Computed values

Within DFT-PBEsol, monoclinic HfVS4 in Pc (remark: another spin order may be lower) is found to have a total magnetic moment of 1.00 μB per formula unit.
LiCu3O3 in P4/nmm was studied in DFT-r2SCAN, where its total magnetic moment equals 0.00 μB per formula unit.
cubic Li6NI2Br in Fm-3m was studied in DFT-r2SCAN, where its total magnetic moment equals 0.00 μB per formula unit.
cubic Fe3NiP in Pm-3m was studied in DFT (LDA) (remark: another spin order may be lower), where its total magnetic moment equals 5.21 μB per formula unit.
Within DFT-r2SCAN, monoclinic Ag2Ta4O11 in C2 is found to have a total magnetic moment of 0.00 μB per formula unit.
rhombohedral TiFeCo3Au in R3m was studied in DFT-r2SCAN (remark: doubtful; another spin order may be lower), where its total magnetic moment equals 6.67 μB per formula unit.
SrCoAl2 in Cmcm was studied in DFT-r2SCAN, where its total magnetic moment equals 0.00 μB per formula unit.
Within DFT-r2SCAN, Ca2GaZr2N5 in P3m1 is found to have a total magnetic moment of 0.00 μB per formula unit.